First-principles data

Bi₂Pb₂Se₅ [P3̄m1, trigonal] by DFT-LDA → theoretical minimum direct band gap 0.337 eV